Simulation summary

crystal, space group, system, theory, remark, result
ErTlSe₂, R-3m, electrons in the conduction band, HSE, -, thermoelectric power (TEP) at 900 K with doping of 1e+18 per cubic centimetre -738 μV K⁻¹; thermoelectric power (TEP) at 900 K with doping of 1e+19 per cubic centimetre -540 μV K⁻¹; thermoelectric power (TEP) at 900 K with doping of 1e+20 per cubic centimetre -344 μV K⁻¹; thermoelectric power (TEP) at 900 K with doping of 1e+21 per cubic centimetre -164 μV K⁻¹
ordered TiFeIrGa₀.₅Al₀.₅, P-4m2, -, r²SCAN, -, bulk elastic modulus 232 GPa
Sn₄Sc₃Ba₂, P2₁/c, -, r²SCAN, -, calculated band gap with SOC 0.00 eV
Sn₂Pb₃MgSe₆, P3m1, -, r2SCANh, doubtful, calculated minimum vertical band gap 0.560 eV
ordered Ta₁.₅Nb₀.₅Os, Cmmm, -, r²SCAN, -, ε′(633 nm) 8.1; dielectric loss factor ε″ at 633 nm wavelength 35
MoRbF₆, Immm, -, r2SCAN+U, -, energy above hull (E_hull) 33 meV/atom; crystal density 2.36 g/cm³
Sc₂O₅Se, P2₁/c, "(21-1) slab, terminated by OSe (out of Sc₂OSe) over O, half a layer of O, half a layer of O, O, 2 O, O, 2 Sc (out of Sc₂OSe) and Sc₂OSe, from the bulk band edges", r²SCAN, -, surface electron affinity 2.2 eV
ZnAgLiSiSe₃Te, P1, -, MACE-MPA-0 (machine-learned potential), -, volume 26 Å³/atom